Calculated properties

According to DFT-r2SCAN, tetragonal CuAuAl₂S₄ (I4̄) has a cell volume V of 312.8 Å³, a number of formula units Z of 2 and a volume per atom of 19.55 Å³.
At the PET-OMAD-S (machine-learned potential) level, LuS (P63/mmc) shows a cell volume V of 77.00 Å³, a number of atoms in the cell of 4 and a volume per atom of 19.25 Å³.